Calculated properties

Task: estimate the r2SCAN meta-GGA result for Ag16Cu8RhP7Se32 in P1.
Answer: net magnetisation per formula unit 0.00 μB

Task: estimate the r2SCAN meta-GGA result for NbCoGa2 in P4/mmm.
Answer: net magnetisation per formula unit 0.00 μB

Q: What does DFT (PBEsol) give for Bi2FeAlS6 (bismuth iron aluminum sulfide) in R3, rhombohedral (remark: another spin order may be lower)?
A: The net magnetisation per formula unit is 4.97 μB.

Task: estimate the r2SCAN meta-GGA result for ScSeS in P21/c.
Answer: net magnetisation per formula unit 0.00 μB

Task: estimate the r2SCAN meta-GGA result for Co3SnB (cobalt tin boride) in Pm-3m, cubic.
Answer: net magnetisation per formula unit 2.82 μB

Q: What does r2SCAN meta-GGA give for PuIr3B2 (plutonium iridium boride) in P6/mmm, hexagonal (remark: other calculations of this phase find no net moment)?
A: The net magnetisation per formula unit is 5.27 μB.

Task: estimate the r2SCAN meta-GGA result for Pt3Ge (platinum germanide) in I4/mcm, tetragonal.
Answer: net magnetisation per formula unit 0.00 μB

Q: What does r2SCAN meta-GGA give for LiGd(CN2)2 in P21/m?
A: The net magnetisation per formula unit is 0.00 μB.

Q: What does r²SCAN+rVV10 give for the Ba-Ni-Ag compound Ba6NiAg2 in P21/c, monoclinic (remark: the magnetic order is undecided)?
A: The net magnetisation per formula unit is 0.67 μB.

Task: estimate the r²SCAN+D4 result for Al2TeSe in P-3m1, trigonal.
Answer: net magnetisation per formula unit 0.00 μB

Task: estimate the DFT (PBEsol) result for ZrCrN2 in P-6m2 (remark: another spin order may be lower).
Answer: net magnetisation per formula unit 1.70 μB

Task: estimate the DFT (PBE) result for neptunium diarsenide in P4/nmm, tetragonal.
Answer: net magnetisation per formula unit 0.00 μB

Task: estimate the r²SCAN+U result for potassium metavanadate in Cmcm, orthorhombic.
Answer: net magnetisation per formula unit 0.00 μB

Task: estimate the r²SCAN+rVV10 result for InSnS2 (indium tin sulfide) in R-3m, rhombohedral.
Answer: net magnetisation per formula unit 0.00 μB

Q: What does r2SCAN meta-GGA give for the U-Ru-Sn compound U2Ru2Sn in P4/mbm, tetragonal?
A: The net magnetisation per formula unit is 3.28 μB.

Task: estimate the HSE06 hybrid DFT result for the Pt-Ni compound Pt2Ni5 in C2/m, monoclinic.
Answer: net magnetisation per formula unit 5.44 μB

Task: estimate the r²SCAN+rVV10 result for Li2SnCl6 (lithium tin chloride) in P-31m, trigonal.
Answer: net magnetisation per formula unit 0.00 μB

Q: What does DFT (PBEsol) give for Hg2Mn2SeTe3 in P3m1, trigonal (remark: another spin order may be lower)?
A: The net magnetisation per formula unit is 9.86 μB.

Q: What does HSE06 hybrid DFT give for NaAgO (sodium silver oxide) in I4/mmm, tetragonal?
A: The net magnetisation per formula unit is 0.00 μB.

Q: What does r²SCAN+rVV10 give for LiNb2Po4OCl10 in P1?
A: The net magnetisation per formula unit is 0.00 μB.

Task: estimate the LAK result for antiperovskite Co3GaN.
Answer: net magnetisation per formula unit 3.85 μB

Task: estimate the r²SCAN+rVV10 result for Na3PuI6 (sodium plutonium iodide) in C2, monoclinic.
Answer: net magnetisation per formula unit 0.00 μB

Task: estimate the r2SCAN meta-GGA result for Bi6O8Te in R-3, rhombohedral.
Answer: net magnetisation per formula unit 0.00 μB

Q: What does DFT (PBEsol) give for Pd6In2B in P63mc?
A: The net magnetisation per formula unit is 0.00 μB.